Simulation summary

compound  space group  theory  unit-cell volume [Å³]  number of formula units Z
Mg4Au4GaSn3  P-43m, no. 215  r²SCAN  259.8  1